DFT results

Task: estimate the PET-OMat-S (machine-learned potential) result for Ti2TaCN2 in Cm.
Answer: lowest optical phonon at the zone centre (negative if imaginary) 170.7 cm⁻¹

Task: estimate the r²SCAN result for CoNbGe in P4/nmm.
Answer: lowest optical phonon at the zone centre (negative if imaginary) 118.9 cm⁻¹

Task: estimate the HSE12s result for dhcp Pd (-0.8% uniaxial strain along [11-20]).
Answer: lowest optical phonon at the zone centre (negative if imaginary) 32.16 cm⁻¹

Task: estimate the r²SCAN result for Nb in Fddd.
Answer: lowest optical phonon at the zone centre (negative if imaginary) 12.97 cm⁻¹

Q: What does GGA-PBEsol give for CoV3Hf2 in R-3m?
A: The lowest optical phonon at the zone centre (negative if imaginary) is 109.1 cm⁻¹.

Task: estimate the GGA-PBEsol result for Na2CaSiSTe3 in Cm (on the lattice of CaAg2SiSTe3).
Answer: lowest optical phonon at the zone centre (negative if imaginary) 38.65 cm⁻¹, mean electronic relative permittivity 6.833 and long-wavelength refractive index (mean over directions) 2.614

Task: estimate the SevenNet-0+D3(BJ) (machine-learned potential) result for CS14 in R-3m (at 3 GPa).
Answer: lowest optical phonon at the zone centre (negative if imaginary) 40.96 cm⁻¹

Q: What does r²SCAN+rVV10 give for MoO3-II (+0.75% uniaxial strain along [001])?
A: The lowest optical phonon at the zone centre (negative if imaginary) is 97.80 cm⁻¹.

Task: estimate the r²SCAN+D4 result for InK4I3Br2 in C2/m.
Answer: lowest optical phonon at the zone centre (negative if imaginary) 15.87 cm⁻¹, mean electronic relative permittivity 3.235 and long-wavelength refractive index (mean over directions) 1.798

Q: What does MACE-MPA-0 (machine-learned potential) give for Sn2PtCdO6 in Cmmm (+1.5% uniaxial strain along [001], other dimensions held)?
A: The lowest optical phonon at the zone centre (negative if imaginary) is 51.11 cm⁻¹.

Q: What does PET-OMAD-S (machine-learned potential) give for Tl2CsRbBrCl3 in Pm?
A: The lowest optical phonon at the zone centre (negative if imaginary) is 20.45 cm⁻¹.

Task: estimate the CHGNet 0.3.0 (machine-learned potential) result for Pb2TiNbO6 in P4/mmm (+2% biaxial strain in the (001) plane, other dimensions held).
Answer: lowest optical phonon at the zone centre (negative if imaginary) -180.1 cm⁻¹

Task: estimate the r²SCAN result for rock-salt SrO (+2.4% shear strain between [001] and [110]).
Answer: lowest optical phonon at the zone centre (negative if imaginary) 215.6 cm⁻¹

Q: What does PET-OMAD-S (machine-learned potential) give for La2Mg3Ba in P4/mmm (-3% uniaxial strain along [110])?
A: The lowest optical phonon at the zone centre (negative if imaginary) is 52.81 cm⁻¹.

Task: estimate the r²SCAN+D3(BJ) result for H4SnP2F2 in C2/m (-3% biaxial strain in the (001) plane, other dimensions held).
Answer: lowest optical phonon at the zone centre (negative if imaginary) 55.91 cm⁻¹

Task: estimate the r²SCAN result for In7P2As2Sb3 in R3m (+2.4% uniaxial strain along [0001], other dimensions held).
Answer: lowest optical phonon at the zone centre (negative if imaginary) 23.14 cm⁻¹

Task: estimate the r²SCAN result for Ga2In2Sb3As in P3m1.
Answer: lowest optical phonon at the zone centre (negative if imaginary) 31.65 cm⁻¹

Q: What does GGA-PBEsol give for Cu5Nb in F-43m (at 6 GPa)?
A: The lowest optical phonon at the zone centre (negative if imaginary) is 88.24 cm⁻¹.

Task: estimate the r²SCAN result for PtCoMoTa in Pmmm.
Answer: lowest optical phonon at the zone centre (negative if imaginary) 123.3 cm⁻¹

Task: estimate the PET-OMAD-S (machine-learned potential) result for Bi3AlIn2 in Cm (on the lattice of In2AlSb3).
Answer: lowest optical phonon at the zone centre (negative if imaginary) 26.93 cm⁻¹

Task: estimate the r²SCAN+D3(BJ)-ATM result for TiSiO4 in I-4m2.
Answer: lowest optical phonon at the zone centre (negative if imaginary) 257.2 cm⁻¹, mean electronic relative permittivity 4.585, long-wavelength refractive index (mean over directions) 2.141 and birefringence (extraordinary less ordinary index) 0.068

Q: What does r²SCAN give for In2Sc3Y2N7 in R3m (-1.5% biaxial strain in the (0001) plane)?
A: The lowest optical phonon at the zone centre (negative if imaginary) is 66.02 cm⁻¹.

Q: What does r²SCAN give for ScGa2AlN4 in Cmmm (+1% biaxial strain in the (010) plane)?
A: The lowest optical phonon at the zone centre (negative if imaginary) is 115.1 cm⁻¹.

Task: estimate the GGA-PBEsol result for B2Al2NP3 in C2.
Answer: lowest optical phonon at the zone centre (negative if imaginary) 196.0 cm⁻¹

Task: estimate the vdW-DF-cx result for Rb4SSe in P4/mmm (-0.5% biaxial strain in the (001) plane).
Answer: lowest optical phonon at the zone centre (negative if imaginary) 45.67 cm⁻¹

Task: estimate the HSE result for AgPtZr in I4mm (on the lattice of TiPtAg).
Answer: lowest optical phonon at the zone centre (negative if imaginary) 157.5 cm⁻¹

Task: estimate the rVV10 result for Sn2HfSe6 in R-3 (+3.6% uniaxial strain along [11-20], other dimensions held).
Answer: lowest optical phonon at the zone centre (negative if imaginary) 17.86 cm⁻¹

Task: estimate the PET-MAD-S 1.6 (machine-learned potential) result for ZnHg2CdTe4 in R3m.
Answer: lowest optical phonon at the zone centre (negative if imaginary) -35.90 cm⁻¹

Q: What does r²SCAN+rVV10 give for VWTe4 in P-6m2?
A: The lowest optical phonon at the zone centre (negative if imaginary) is 21.97 cm⁻¹.

Task: estimate the MACE-MPA-0 (machine-learned potential) result for Ir4NiAu in P4/mmm.
Answer: lowest optical phonon at the zone centre (negative if imaginary) 50.38 cm⁻¹

Q: What does r²SCAN+D3(BJ) give for La2WN4 in Fddd?
A: The lowest optical phonon at the zone centre (negative if imaginary) is 61.04 cm⁻¹, the mean electronic relative permittivity is 6.510 and the long-wavelength refractive index (mean over directions) is 2.551.

Task: estimate the GGA-PBEsol result for YInLi2Se4 in P2/m.
Answer: lowest optical phonon at the zone centre (negative if imaginary) 52.62 cm⁻¹